First-principles data

compound & symmetry & functional & result \\
\hline
AlTlPo$_2$ & I4/mcm & LDA & conventional cell volume 497.2 Å³; number of formula units Z 4 \\
NaIO$_2$F$_2$ & Cmcm & PET-MAD-S 1.6 (machine-learned potential) & conventional cell volume (Z = 4) 371.7 Å³ \\
HfO2 & P42/nmc & MACE-MPA-0 (machine-learned potential) & unit cell volume (Z = 2) 67.51 Å³; volume per atom 11.25 Å³ \\
Ni$_6$Pt$_2$Fe & C2/m & MACE-MPA-0 (machine-learned potential) & cell volume V (18 atoms) 220.5 Å³ \\